Simulation summary

crystal	space group	system	functional	remark	result	observed
Zn3Co	P63/mmc, #194	-	r²SCAN	-	number of electrons in occupied 3d states per Co atom 8.1; occupied Co 3d band centre relative to E_F -2.11 eV; number of electrons in occupied 3d states per Zn atom 10; occupied Zn 3d band centre relative to E_F -7.81 eV	-
Cu2BaO4	I41/a, #88	-	r²SCAN	-	highest lattice vibrational frequency 676 cm^-1; highest longitudinal-optic mode frequency at the Brillouin zone centre 676 cm^-1; phonon band center 339 cm^-1; Debye temperature θ_D from the average phonon frequency 650 K; largest gap in the phonon spectrum 39 cm^-1; zero-point vibrational energy (ZPVE) 63.0 meV atom⁻¹	-
FeUAs2	P4/nmm, #129	-	r²SCAN	-	maximum local moment m_max 2.94 μ_B; net magnetization 0.00 T; magnitude of the spin polarization at the Fermi level 0.00 %	-
EuHCl	P4/nmm	-	r²SCAN	-	calculated E_g 0.49 eV	-
RuTiAs	P-62m, #189	-	HSE06	without LO-TO splitting	highest optical phonon frequency at Γ 306 cm^-1	-
AuK3S2	R32, #155	-	LDA	-	atomic volume 36.9 Å3/atom	-
AgRh2La2	Immm, #71	-	r²SCAN	-	reflectance trough wavelength 520 nm; reflectance R(λ_dip) 47 %	-
InAsSe3	C2/m, #12	hole-type charge carriers	HSE06 with spin–orbit coupling	-	thermopower at 300 K for a doping level of 1e+18 cm⁻³ 604 μV/K; thermopower at 300 K for a doping level of 1e+19 cm⁻³ 405 μV/K; thermopower at 300 K for a doping level of 1e+20 cm⁻³ 204 μV/K; thermopower at 300 K for a doping level of 1e+21 cm⁻³ 36 μV/K	-
SnK2P2	Ibam, #72	-	r²SCAN+rVV10	-	number of electrons in occupied 3p states per K atom 6.0; VBM-referenced center of mass of the occupied K 3p partial DOS -14.24 eV; number of electrons in occupied 5s states per Sn atom 1.2; VBM-referenced center of mass of the occupied Sn 5s partial DOS -7.76 eV; number of electrons in occupied 5p states per Sn atom 2.3; number of electrons in occupied 3p states per P atom 4.2	-
Sn12Pt4La	Im-3, #204	-	r²SCAN	-	unscreened plasma frequency 3.29 eV; Fermi velocity v_F (rms) 4.58 ×10⁵ m/s; λ × ρ_0 23.0 ×10⁻¹⁶ Ω m²	-
ordered In0.6Ga0.4As0.2Sb0.8	Imm2, #44	-	PBEsol	-	softest optical mode frequency at q = 0 (negative if unstable) 32.55 cm^-1; κ_l,avg (300 K) 8.812 W m-1 K-1; lattice thermal conductivity (κ_xx + κ_yy + κ_zz)/3 at 300 K with one isotope per element 8.865 W m-1 K-1	-
InCoRuSc	F-43m, #216	-	HSE06	-	softest optical mode frequency at q = 0 (negative if unstable) 188.1 cm^-1	-
ordered MgW0.5Mo0.5O3	P21/c, #14	-	r²SCAN+U	-	calculated E_g 1.49 eV	-
NdBi2O4Br	P4/mmm	F on O's site	HSE06	4f levels left out	(+/0) thermodynamic transition level above the valence band edge 2.14 eV; (+/0) thermodynamic transition level below the conduction band edge 0.00 eV	-
NdLiGe	P-62m, #189	hole-type charge carriers	r²SCAN with spin–orbit coupling	The undoped crystal's own electrons and holes change the coefficient by 10 μV/K or more up to 10²⁰ per cm³ at 300 K, up to 10²⁰ at 600 K and up to 10²¹ at 900 K, and the second set's often at heavier doping and lower temperature too. Those values, of which some even have their sign reversed, hang on the overlap, and on giving electrons and holes the same relaxation time. r2SCAN can close a real gap. In the DFT code and without spin-orbit coupling, HSE06 gives these bands no gap	thermopower at 900 K for a doping level of 1e+18 cm⁻³ -30 μV/K; thermopower at 900 K for a doping level of 1e+19 cm⁻³ -26 μV/K; thermopower at 900 K for a doping level of 1e+20 cm⁻³ 15 μV/K; thermopower at 900 K for a doping level of 1e+21 cm⁻³ 122 μV/K	-
GaScO3	P63cm, #185	-	HSE06	-	calculated E_g 5.03 eV	-
CdZn4Te4S	Imm2	-	r²SCAN	-	bandgap (r2SCAN, SOC not included) 1.57 eV	-
ordered Mg2Sn0.25Si0.75O4	Pm, #6	-	HSE06	-	calculated smallest direct gap 5.366 eV; median photon energy hν for optical transitions 13.81 eV	-
CdTa2O6	C2/m	-	MACE-MPA-0 (machine-learned potential)	-	bulk elastic modulus 103 GPa	-
LuCa2Se3	P-3m1, #164	-	r²SCAN	-	imaginary dielectric function ε_2 (interband only) at 0.5 eV 0.00; imaginary dielectric function ε_2 (interband only) at 0.75 eV 1.7; imaginary dielectric function ε_2 (interband only) at 1 eV 19; imaginary dielectric function ε_2 (interband only) at 1.25 eV 5.0; imaginary dielectric function ε_2 (interband only) at 1.5 eV 2.2; imaginary dielectric function ε_2 (interband only) at 2 eV 0.68	-
Pt2Ta	Cmcm, #63	-	r²SCAN	-	relative increase in electrical resistivity with temperature at 300 K 0.35 % per K; electrical resistivity at 77 K 4.6 micro-ohm cm; lowest 8 nm nanowire resistivity among the three axes at 300 K 39 micro-ohm cm; 300 K current-weighted mean free path of conduction electrons 8.1 nm; τ_Drude (300 K) 11 fs; electronic thermal conductivity from the Wiedemann–Franz law at 300 K 32 W m-1 K-1	-
(0 0 1)-oriented Rh2HoGe2 surface	I4/mmm, #139	terminated by Ho over Ge	r²SCAN	-	vacuum work function 2.78 eV	-
YCuC	C2/m	-	r²SCAN	-	smallest carbon–carbon separation d_min 1.36 Å; nearest-neighbour Cu–C distance 2.33 Å; nearest-neighbour Y–C distance 2.41 Å	-
Sc3Ag2Zn7	R-3m	-	r²SCAN	-	imaginary dielectric function ε_2 (interband only) at 0.5 eV 89; imaginary dielectric function ε_2 (interband only) at 0.75 eV 49; imaginary dielectric function ε_2 (interband only) at 1 eV 29; imaginary dielectric function ε_2 (interband only) at 1.25 eV 19; imaginary dielectric function ε_2 (interband only) at 1.5 eV 13; imaginary dielectric function ε_2 (interband only) at 2 eV 8.2	-
Ga6Ca5O14	Cmc21, #36	Ga-site vacancy, site 8b at 0.24 0.1 0.27	r²SCAN with HSE06 band edges	-	(0/-) thermodynamic transition level above the valence band edge 1.77 eV; (0/-) thermodynamic transition level below the conduction band edge 3.13 eV; (-/2-) thermodynamic transition level above the valence band edge 2.38 eV; (-/2-) thermodynamic transition level below the conduction band edge 2.53 eV; (2-/3-) thermodynamic transition level above the valence band edge 2.42 eV; (2-/3-) thermodynamic transition level below the conduction band edge 2.49 eV	-
melt-quenched amorphous Hf0.1667Si0.1667O0.6667	-	Re at the Hf position	HSE06	this method missed its lab check; a learned potential made the glass; often inside a band	standard deviation of the site distribution of vertical levels for the +2 to +3 transition, referenced to the valence band top 0.74 eV	-
Al4Mo3B2	Cmmm, #65	-	r²SCAN	the magnetic order is undecided	maximum local moment m_max 0.38 μ_B; net magnetization 0.06 T; magnitude of the spin polarization at the Fermi level 9 %; energy change from FM to the most stable non-FM ordering 0.0 meV per magnetic atom	-
Nb2O2F3	C2/c	-	r²SCAN	-	bulk elastic modulus 107 GPa	-
BaMoOF4	Pbcm	-	r²SCAN+U	-	V_zz at the Ba nucleus -5.67 ×10²¹ V/m²; EFG asymmetry (Ba) 0.36; magnitude of the Ba quadrupole coupling constant 32.3 MHz; maximum barium nuclear quadrupole resonance (NQR) frequency 16.5 MHz; V_zz at the Mo nucleus -8.01 ×10²¹ V/m²; EFG asymmetry (Mo) 0.78	-
RhRuCoTa	Pmmm, #47	-	r²SCAN	-	atomic volume 13.8 Å3/atom	-
t-zirconium oxide	-	-	HSEsol	-	calculated minimum direct band gap 5.80 eV	ZrO2 (tetragonal, P42/nmc): smallest direct gap 5.87 eV (film, nanostructure, 5 nm layers in Al2O3 nanolaminate, Al2O3 absorption subtracted, optical transmission and reflection)
Ba2Mg6Zn	C2/m	-	r²SCAN	-	V_zz at the Ba nucleus 4.86 ×10²¹ V/m²; EFG asymmetry (Ba) 0.92; magnitude of the Ba quadrupole coupling constant 27.7 MHz; maximum barium nuclear quadrupole resonance (NQR) frequency 15.7 MHz; V_zz at the Zn nucleus -2.92 ×10²¹ V/m²; EFG asymmetry (Zn) 0.89	-